DFT results

* wurtz-stannite GaCd2AgS4, on the r2SCAN structure: G0W0 from PBE calculated electronic band gap 2.13 eV [expt.: optical gap = 2.15 eV (orthorhombic, 300 K)]
* Zn3Mg2SSe4 (R3m): r2SCAN atomic volume 23.4 A^3/atom
* PtRh6Mo3 (P2_1/m): r2SCAN number of electrons in occupied 4d states per Mo atom 5.1, mean energy of the filled molybdenum 4d states measured from the Fermi level -2.94 eV, number of electrons in occupied 4d states per Rh atom 8.2, mean energy of the filled rhodium 4d states measured from the Fermi level -3.26 eV, number of electrons in occupied 5d states per Pt atom 8.8, mean energy of the filled platinum 5d states measured from the Fermi level -4.04 eV
* CuHgSe2O6 (P2_1/c): r2SCAN electron effective mass along the c axis 24 mₑ, b-axis electron effective mass 37 mₑ
* NaGe2N3 (Cmc2_1): r2SCAN (remark: signs depend on the cell's orientation) nonlinear optical coefficient d31 4.92 pm/V, nonlinear optical coefficient d33 -4.91 pm/V, nonlinear optical coefficient d32 2.21 pm/V
* I4/mmm TaNi2(112) on Fm-3m BaS(100): r2SCAN+rVV10 with HSE06 band edges (remark: this method failed a lab check: a barrier's change between two metals on one substrate) Schottky barrier height for electrons 0.43 eV, Schottky barrier height for holes 2.64 eV
* BaHoAgS3 (C2/m): HSE06+D3 atomic volume 23.3 A^3/atom
* InSc3S6 (R3), point defect Sc_In: r2SCAN with HSE06 band edges (remark: further charges may be stable) trap level Et − Ev (2+/0) 0.10 eV, trap depth Ec − Et (2+/0) 2.31 eV
* magnesium metaphosphate (C2/c), (010)-oriented surface, top layer 2 O, then Mg, from the bulk band edges: r2SCAN surface ionisation energy 9.96 eV
* SbGaS2Te (Cc), point defect Se_Te, 1 in 6: PBEsol unit-cell parameter a 10.44 Å, cell length b 9.061 Å, lattice parameter c 7.142 Å, mean distance between the dopant and the closest atom 2.379 Å, ΔV/V (per-atom volumes) 1.133 %
* RhAgTl2F6 (Fm-3m): r2SCAN principal EFG component Vzz at the Tl site 0.00 ×10²¹ V/m², principal EFG component Vzz at the Ag site 0.00 ×10²¹ V/m², principal EFG component Vzz at the Rh site 0.00 ×10²¹ V/m², principal EFG component Vzz at the F site 15.1 ×10²¹ V/m², ηQ(F) 0.00
* Ir4LaRbSi4 (P4/mmm), (001)-oriented surface, another cut: r2SCAN surface formation energy 0.54 J/m2
* CoZnF4 (P2_1/c): r2SCAN+U magnetization M 0.00 μB/atom
* CeCs2Se2I2 (I4/mmm): r2SCAN+rVV10 minimum cerium–selenium bond distance d_min 2.78 Å, minimum cerium–iodine bond distance d_min 3.15 Å, minimum cesium–selenium bond distance d_min 3.75 Å
* SbTe5 (P2/m): r2SCAN+rVV10 atomic volume 31.7 A^3/atom
* La2RuIr3Ga4 (P-4m2): r2SCAN width of the hyperbolic frequency range 0.00 eV, interband ε2 averaged over 800–2500 nm 34
* Fm-3m LiF(100) on Pm-3m LaAlO3(100), fit 3: r2SCAN+rVV10 with HSE06 band edges Ev(LiF) - Ev(LaAlO3) -3.30 eV, Ec(LiF) - Ec(LaAlO3) 3.68 eV
* zircon-type hafnium silicate (100)/orthorhombic strontium hydride (001) heterointerface: r2SCAN+rVV10 with HSE06 band edges Ev(HfSiO4) - Ev(SrH2) -2.91 eV, Ec(HfSiO4) - Ec(SrH2) 0.17 eV
* Mn2La2Ge2N (C2/m): r2SCAN free-carrier plasma frequency 1.05 eV, vF,rms 2.03 ×10⁵ m/s, ρ·λ 98.5 ×10⁻¹⁶ Ω m², ωp,min 0.71 eV, ħω_p (max) 1.41 eV, ρλ product along the best axis 59.4 ×10⁻¹⁶ Ω m²
* Fe2LiSi (Fm-3m): MACE-MPA-0 (machine-learned potential) frequency of the lowest Γ-point optical mode (negative values denote imaginary frequencies) 132.8 cm^-1
* SrMnO4B (Pnma), (001)-oriented surface, top layer B, then 2 O, from the bulk band edges: HSE06 surface EA 2.58 eV
* Ga5P3As2 (I-4m2): PET-OMAD-S (machine-learned potential) modulus of rigidity (Hill average) 41.77 GPa, polycrystalline Young's modulus (Hill) 105.1 GPa, elastic tensor component C11 135.9 GPa, elastic tensor component C12 27.66 GPa, elastic tensor component C13 53.75 GPa, elastic tensor component C33 108.9 GPa
* In3Tl2KCl6 (C2/m): r2SCAN+rVV10 calculated smallest valence-to-conduction band separation at the same k-point 2.32 eV, calculated band gap in the presence of spin-orbit coupling 2.21 eV
* InRhCu2 (P4/mmm): r2SCAN Cu–Cu nearest-neighbor distance 2.68 Å, minimum rhodium–indium bond distance d_min 2.68 Å
* yttrium disulfide (Immm): HSE06 lowest photon energy hν with α ≥ 10 μm⁻¹ 3.870 eV, reflectivity at 589 nm 19.90 %, optical constant n at 589 nm 2.610, imaginary refractive index (589 nm) 0.000, optical constant n at 193 nm 2.309, imaginary refractive index (193 nm) 1.952
* Ga3CuY3Si2 (P-62m): r2SCAN Re εr at 633 nm wavelength 1.8, optical dielectric constant (imaginary part, 633 nm) 23
* Sr2GaPO6 (Fm-3m): PBEsol (remark: doubtful) average high-frequency dielectric constant 4.366, orientation-averaged phonon thermal conductivity at 300 K 7.486 W/(m K), isotropic average of the lattice thermal conductivity tensor at 300 K in the absence of isotopic disorder 7.515 W/(m K), long-wavelength index of refraction (isotropic average) 2.089
* Ag3K3As2 (R-3m), point defect K_Ag: r2SCAN+rVV10 with HSE06 band edges trap level Et − Ev (+/0) 0.25 eV, trap depth Ec − Et (+/0) 1.39 eV
* Cd2OSe (Cmc2_1), (110)-oriented surface, 10.8 Å film: N12 (remark: doubtful: it includes the strain energy of another functional's geometry) surface formation energy 0.33 J/m2
* Ca2Pt3AlGe4 (P-4m2): r2SCAN average Bader volume of Ca 13.6 Å3, average Bader volume of Pt 25.3 Å3, average Bader volume of Al 8.9 Å3, average Bader volume of Ge 19.0 Å3
* MgNiIr2 (Cm): HSE06 calculated electronic band gap 0.00 eV
* Rb3Sn2S2O8Cl3 (C2/m): r2SCAN cv at 298 K 0.440 J/g·K